First-principles data

At the r²SCAN level, IrO$_{6}$PdRb (P312, #149) shows a unit cell volume (Z = 1) of 147.2 Å³ and a volume per atom of 16.35 Å³.

According to SCAN, CdPbS$_{2}$ (R3m, #160) has a unit cell volume (hexagonal axes, Z = 6) of 708.5 Å³.

According to HSE, silver copper sulfide (P6$_{3}$/mmc, #194) has a unit cell volume of 100.6 Å³ and a number of formula units Z of 2.

At the GGA-PBEsol level, CoIr$_{2}$Mo (Ama2, #40) shows a unit cell volume (16 atoms) of 213.1 Å³.

At the MACE-MPA-0 (machine-learned potential) level, HfRh3 (Pm-3m) shows a unit cell volume (Z = 1) of 61.86 Å³.

At the r2SCAN+U level, gadolinium chromate(V) (I4$_{1}$/amd, #141) shows a unit cell volume of 326.4 Å³ and a number of atoms in the cell of 24.

At the HISS level, WCo5 (P-62m) (remark: doubtful: the cell isn't fully relaxed) shows a unit cell volume (Z = 1) of 78.49 Å³.

According to r²SCAN, BNi$_{3}$Si (C2/m, #12) has a unit cell volume of 196.2 Å³ and a number of formula units Z of 4.